Formula; Symmetry; Case; Functional; Result; experimental value
Zr3CuZn8; R3m; -; r2SCAN; "avg. Bader vol. (Zr) 16.2 Å³; avg. Bader vol. (Cu) 16.4 Å³; avg. Bader vol. (Zn) 15.6 Å³"; -
zinc-blende ZnS; No. 216; +1.5% shear strain between [110] and [001]; LDA; computed E_g^dir 1.859 eV; unstrained ZnS (sphalerite, F-43m): band gap = 3.6 eV
ScTeI; No. 59; -; r2SCAN+rVV10; electron effective mass m* 0.96 mₑ; -
Y6Sb5S; No. 12; -; r2SCAN+rVV10; "real part of the dielectric function at 633 nm 9.9; imaginary permittivity ε″ at 633 nm 11"; -